Calculated properties

According to r²SCAN, Fe3Pt4Cu [P4/mmm, #123] has a net magnetic moment of 10.93 μB per formula unit.